DFT results

## Al2La5Te2 (Cmce, No. 64)
r²SCAN+rVV10 results
spontaneous magnetization: 0.11 T
spin polarisation at the Fermi level: 22 %

## La4PrN5 (Immm)
r2SCAN results
density of states effective mass for electrons: 0.62 m0
electron effective density of states (Nc) at 300 K: 1.2e+19 cm⁻³
energy separation between the two lowest conduction bands: 0.17 eV
effective hole mass: 0.71 m0
DOS effective mass m*_DOS (holes): 1.4 m0
effective valence band density of states (300 K): 4.1e+19 cm⁻³

## WVZr (P4/nmm, No. 129), lattice parameters set to TiVW values
r2SCAN results
ρλ along the c-axis: 12.12 10⁻¹⁶ Ω m²

## Zn2Cu3Ca2 (C2/m, No. 12)
r2SCAN results
Fermi-level DOS projected onto Ca 3d orbitals (per eV per Ca atom): 0.49
Fermi-level DOS projected onto Cu 3d orbitals (per eV per Cu atom): 0.078
Fermi-level DOS projected onto Zn 3d orbitals (per eV per Zn atom): 0.008

## perovskite yttrium orthoscandate
r2SCAN results
α_e: 4.78
polaron binding energy E_pol (electron): 369 meV
valence-band Fröhlich constant: 3.28
hole-polaron binding energy E_b: 249 meV
average LO phonon energy: 71 meV

## Zn2SrAs2 (P-3m1, No. 164)
HSE06 results
lattice thermal conductivity (LTC) along the highest-LTC direction, HSE06-BTE, 300 K: 5.10 W/m·K

## magnesium monoxide, N-H pair (N_O–H_i)
HSE06 results
pair binding energy (N_O× + H_i• → (N_O-H_i)•, positive means attraction): 0.88 eV
pair binding energy (N_O′ + H_i• → (N_O-H_i)×, positive means attraction): 2.55 eV
pair binding energy (N_O′ + H_i′ → (N_O-H_i)′′, positive means attraction): -0.33 eV

## thorium diphosphate (P1, No. 1)
r2SCAN results
density ρ: 3.91 g/cc
crystal binding energy relative to isolated atoms: 6.23 eV/atom
experiment: ThP2O7 (α, cubic, Pa-3): density = 4.06 g/cm³ (powder)

## Al2SbAs (I-42d), holes
HSE06 with spin–orbit coupling results
thermoelectric power at 300 K and a carrier density of 1e+18 cm⁻³: 455 μV/K
thermoelectric power at 300 K and a carrier density of 1e+19 cm⁻³: 268 μV/K
thermoelectric power at 300 K and a carrier density of 1e+20 cm⁻³: 115 μV/K
thermoelectric power at 300 K and a carrier density of 1e+21 cm⁻³: 40 μV/K

## BiPdSnO6 (P-31c)
r2SCAN results
mean Bader basin volume V_Bader of Bi: 15.8 Å³
mean Bader basin volume V_Bader of Pd: 10.7 Å³
mean Bader basin volume V_Bader of Sn: 10.0 Å³
mean Bader basin volume V_Bader of O: 12.9 Å³

## Ni12Mg2Si7 (P-6, No. 174)
r2SCAN results
Fermi-level DOS projected onto Ni 3d orbitals (per eV per Ni atom): 0.45
Fermi-level DOS projected onto Si 3p orbitals (per eV per Si atom): 0.41

## AlZn2AgS4 (I-42m, No. 121)
PET-MAD-S 1.6+D3(BJ) (machine-learned potential) results
frequency of the lowest Γ-point optical mode (negative values denote imaginary frequencies): 57.84 cm⁻¹